Simulation summary

SrPd2Ge (space group #194)
functional: r²SCAN
Drude plasma frequency: 6.06 eV
r.m.s. Fermi speed: 7.81 ×10⁵ m/s
bulk resistivity × electron mean free path: 11.1 ×10⁻¹⁶ Ω m²
lowest Drude plasma frequency: 2.27 eV
largest principal plasma frequency: 7.25 eV
figure of merit ρλ along the optimal transport axis: 7.87 ×10⁻¹⁶ Ω m²

LiAgSi2 (space group #187)
functional: optPBE-vdW
DOS within ~0.2 eV of E_F: 0.217 states/eV per atom
avg. Fermi velocity v_F: 2.670 10⁵ m/s
c11: 11.18 GPa
c12: 8.33 GPa
c13: 0.62 GPa
c33: 179.6 GPa

KHS (potassium hydrogen sulfide) (space group #25)
functional: rSCAN
remark: doubtful
directionally averaged hole effective mass (harmonic mean): 0.990 m_0

Cd2Mg2S3Se (space group #25)
functional: r²SCAN
lowest Γ-point phonon frequency excluding acoustic modes (imaginary reported as negative): 46.34 1/cm

TaNiAs2 (space group #164)
functional: r²SCAN
Drude plasma frequency: 5.15 eV
r.m.s. Fermi speed: 5.72 ×10⁵ m/s
bulk resistivity × electron mean free path: 11.1 ×10⁻¹⁶ Ω m²
lowest Drude plasma frequency: 4.84 eV
largest principal plasma frequency: 5.74 eV
figure of merit ρλ along the optimal transport axis: 9.30 ×10⁻¹⁶ Ω m²

ThAsSe (space group #129)
functional: r2SCAN+rVV10
bulk elastic modulus: 95 GPa

NiRh2Se4 (space group Fd-3m)
functional: r²SCAN
heat of formation: -0.5 eV/atom

MgCdTeSe (space group #9), at 300 K
functional: r2SCAN+rVV10
phonon frequency at which cumulative κ_lat reaches 50% of the total: 25 1/cm
phonon frequency at which cumulative κ_lat reaches 90% of the total: 67 1/cm

CdSnO3 (space group R3c)
functional: r2SCAN+D3(BJ)
average ε_∞: 4.509
long-wavelength index of refraction (isotropic average): 2.123

Cu3Ag2In8 (space group Cmmm)
functional: r²SCAN
Cu–In nearest-neighbor distance: 2.77 angstrom
Ag–In nearest-neighbor distance: 2.80 angstrom

CuSc2O (space group #160), -3% biaxial strain in the (0001) plane
functional: r2SCAN+rVV10
DOS within ~0.2 eV of E_F: 0.718 states/eV per atom
avg. Fermi velocity v_F: 2.334 10⁵ m/s
E_strained − E_unstrained: 18.68 meV atom⁻¹
mean in-plane stress (negative in compression): -7.165 GPa

Heusler Ru2MnGe, (111) slab, half a layer of Ru termination above Mn
functional: r²SCAN
work function: 4.3 eV

Al5As2PSe3 (space group #25)
functional: r²SCAN
bulk modulus divided by modulus of rigidity: 1.72
longitudinal elastic wave velocity (v_l): 5.22 km/s
transverse sound velocity: 2.99 km/s
average elastic wave velocity v_m: 3.32 km/s
Debye temperature: 345 K
κ_ph,min: 0.76 W/m·K

Hf4Si3As5 (space group #6)
functional: r²SCAN
shear modulus G: 85 GPa
Young's modulus of elasticity: 208 GPa

NaFeCr2O8 (space group #12)
functional: r2SCAN+U shifted to the HSE06 gap
static index of refraction (electronic only): 2.17
ε_inf: 4.69
refractive index n (λ = 589 nm): 2.30
long-wavelength refractive-index anisotropy: 0.066
birefringence Δn at 589 nm: 0.100
Abbe number V_d: 10

Al4SiC4 (space group P63mc), (11-20) surface, ending in Al4SiC4 over Al4SiC4, from the bulk band edges
functional: r²SCAN
surface electron affinity χ: 3.2 eV

InP0.5625Sb0.4375/In0.125Al0.875Sb on In0.125Al0.875Sb(110)
functional: HSE06 + spin-orbit coupling
conduction band lineup (second layer measured from the first layer): 1.13 eV
valence band lineup (first layer measured from the second layer): -0.0358 eV
calculated energy gap of the first layer: 0.402 eV
calculated energy gap of the second layer: 1.49 eV

Ag5BS4 (space group #59)
functional: r²SCAN
average frequency weighted by the Ag partial VDOS: 83 1/cm
average frequency weighted by the B partial VDOS: 555 1/cm
average frequency weighted by the S partial VDOS: 256 1/cm

MgZrRh4Zn2 (space group #123)
functional: r²SCAN
energy of the highest-frequency phonon mode: 39 meV

α-cerium trialuminide (space group #194)
functional: r²SCAN
mean atomic volume: 21 Å^3/atom

Ba2W2N5 (space group #12)
functional: r²SCAN
bulk modulus divided by modulus of rigidity: 2.00
longitudinal elastic wave velocity (v_l): 4.71 km/s
transverse sound velocity: 2.58 km/s
average elastic wave velocity v_m: 2.87 km/s
Debye temperature: 334 K
κ_ph,min: 0.83 W/m·K

film of B(01-12) on Pr2O2Se(0001)
functional: r2SCAN+rVV10
work of separation: 2.73 J/m^2
d_min (film–substrate): 1.42 angstrom
interfacial dipole: 2.24 eV

AgMn(SeO4)2 (space group #2)
functional: HSE06
heat of formation: -0.8 eV/atom

Y3AsSe2 (space group #12)
functional: r²SCAN
heat of formation: -2.0 eV/atom

Ag5O2(PO4)2 (space group #2)
functional: r²SCAN
net spin moment: 0.0 μ_B/atom

La4Ni2InGe4 (space group #12)
functional: r²SCAN
remark: metallic, and in good metals electrons carry most of the heat
bulk modulus divided by modulus of rigidity: 1.88
longitudinal elastic wave velocity (v_l): 4.31 km/s
transverse sound velocity: 2.40 km/s
average elastic wave velocity v_m: 2.68 km/s
Debye temperature: 281 K
κ_ph,min: 0.63 W/m·K

Cu16Fe8Si7AsSe32 (space group #5)
functional: r²SCAN
largest local moment: 3.30 μB
μ_0M: 0.00 T
ferromagnetic stabilization energy relative to the lowest competing magnetic order: -21 meV per magnetic atom

MgIr5 (space group #155)
functional: r²SCAN
real dielectric function ε_1(633 nm): -3.1
imaginary part of the relative permittivity at 633 nm: 34

cubic yttria (space group #206), nearest-neighbor Ge_Y–V_Y pair
functional: r²SCAN
remark: Ge_Y–v_Y(-4) may not be converged
pairing energy for Ge_Y (q = -1) + V_Y (q = -3) -> (Ge_Y-V_Y) (q = -4) (positive = bound): -0.44 eV

Zn0.4375Cd0.5625Se/CdS on InP(001)
functional: HSE06 + spin-orbit coupling
conduction band lineup (second layer measured from the first layer): -0.148 eV
valence band lineup (first layer measured from the second layer): 0.555 eV
calculated energy gap of the first layer: 1.684 eV
calculated energy gap of the second layer: 2.092 eV

La2PdGe (space group #11)
functional: r²SCAN
resistivity–mean free path product along the worst axis: 92.2 ×10⁻¹⁶ Ω m²

a-Ta2O5, vanadium-on-Ta substitution
functional: HSE06
remark: this method failed its lab check; a learned potential made the glass
σ of ε(+1/0) − E_VBM over sites: 0.26 eV
σ of ε(0/-1) − E_VBM over sites: 0.21 eV
σ of ε(-1/-2) − E_VBM over sites: 0.16 eV
σ of ε(-2/-3) − E_VBM over sites: 0.14 eV